r²SCAN predicts that La2NiGa2 [C2/m] has an unscreened free-electron (Drude) plasma energy of 2.81 eV, a minimum unscreened plasma energy over polarizations of 1.86 eV, a lowest-energy plasmon of 12.42 eV, a plasmonic quality factor −ε_1/ε_2 at 633 nm of 0.09, a solar absorptance of an opaque sample of 43 % and a visible transmittance T_vis at a film thickness of 10 nm of 28 %. r²SCAN predicts that Th3Si2 [P4/mbm] has an unscreened free-electron (Drude) plasma energy of 3.27 eV, a minimum unscreened plasma energy over polarizations of 2.73 eV, a lowest-energy plasmon of 14.70 eV, a plasmonic quality factor −ε_1/ε_2 at 633 nm of 0.33, a solar absorptance of an opaque sample of 36 % and a visible transmittance T_vis at a film thickness of 10 nm of 19 %. r²SCAN gives SrPt2Ge2 [P4/nmm] an unscreened free-electron (Drude) plasma energy of 4.89 eV, a minimum unscreened plasma energy over polarizations of 2.83 eV, a lowest-energy plasmon of 14.34 eV, a plasmonic quality factor −ε_1/ε_2 at 633 nm of 0.86, a solar absorptance of an opaque sample of 35 % and a visible transmittance T_vis at a film thickness of 10 nm of 39 %. r²SCAN predicts that Mg4Ag2ZnGa2 [P-1] has an unscreened free-electron (Drude) plasma energy of 5.44 eV, a minimum unscreened plasma energy over polarizations of 4.89 eV, a lowest-energy plasmon of 11.41 eV, a plasmonic quality factor −ε_1/ε_2 at 633 nm of 0.66, a solar absorptance of an opaque sample of 24 % and a visible transmittance T_vis at a film thickness of 10 nm of 13 %. r²SCAN predicts that orthorhombic Sn6IrY2 [Cmmm] has an unscreened free-electron (Drude) plasma energy of 4.32 eV, a minimum unscreened plasma energy over polarizations of 3.17 eV, a lowest-energy plasmon of 14.10 eV, a solar absorptance of an opaque sample of 42 %, a visible transmittance T_vis at a film thickness of 10 nm of 26 % and a width of the photon-energy range with hyperbolic dispersion of 0.00 eV. r²SCAN gives La3Pt2Ga9 [Immm] an unscreened free-electron (Drude) plasma energy of 3.47 eV, a minimum unscreened plasma energy over polarizations of 2.54 eV, a lowest-energy plasmon of 13.86 eV, a solar absorptance of an opaque sample of 40 %, a visible transmittance T_vis at a film thickness of 10 nm of 18 % and a width of the photon-energy range with hyperbolic dispersion of 0.00 eV. r²SCAN+U predicts that orthorhombic IrCr2FeO8 [Cmmm] has an unscreened free-electron (Drude) plasma energy of 2.36 eV, a minimum unscreened plasma energy over polarizations of 2.06 eV, a lowest-energy plasmon of 9.64 eV, a solar absorptance of an opaque sample of 66 %, a visible transmittance T_vis at a film thickness of 10 nm of 67 % and a width of the photon-energy range with hyperbolic dispersion of 0.00 eV. r²SCAN gives tetragonal Rh4MnSc3 [P4/mmm] an unscreened free-electron (Drude) plasma energy of 4.24 eV, a lowest-energy plasmon of 10.43 eV, a plasmonic quality factor −ε_1/ε_2 at 633 nm of 0.41, a solar absorptance of an opaque sample of 41 %, a visible transmittance T_vis at a film thickness of 10 nm of 39 % and a width of the photon-energy range with hyperbolic dispersion of 0.00 eV. r²SCAN predicts that V4Mn5Fe [P4/mmm] has an unscreened free-electron (Drude) plasma energy of 3.39 eV, a minimum unscreened plasma energy over polarizations of 2.53 eV, a lowest-energy plasmon of 15.90 eV, a solar absorptance of an opaque sample of 45 %, a visible transmittance T_vis at a film thickness of 10 nm of 24 % and a width of the photon-energy range with hyperbolic dispersion of 0.00 eV. r²SCAN gives orthorhombic Bi2PtPd8 [Immm] an unscreened free-electron (Drude) plasma energy of 3.59 eV, a minimum unscreened plasma energy over polarizations of 3.31 eV, a plasmonic quality factor −ε_1/ε_2 at 633 nm of 0.54, a solar absorptance of an opaque sample of 32 %, a visible transmittance T_vis at a film thickness of 10 nm of 22 % and a width of the photon-energy range with hyperbolic dispersion of 0.00 eV. r²SCAN predicts that cubic AlPdRhSc [F-43m] has an unscreened free-electron (Drude) plasma energy of 5.61 eV, a lowest-energy plasmon of 13.76 eV, a plasmonic quality factor −ε_1/ε_2 at 633 nm of 0.44, a solar absorptance of an opaque sample of 43 %, a visible transmittance T_vis at a film thickness of 10 nm of 46 % and an average interband ε₂ between 800 and 2500 nm of 18. r²SCAN+rVV10 predicts that orthorhombic Y4SiTe3 [Cmmm] has an unscreened free-electron (Drude) plasma energy of 3.48 eV, a minimum unscreened plasma energy over polarizations of 3.33 eV, a lowest-energy plasmon of 15.74 eV, a solar absorptance of an opaque sample of 62 %, a visible transmittance T_vis at a film thickness of 10 nm of 48 % and a width of the photon-energy range with hyperbolic dispersion of 0.00 eV.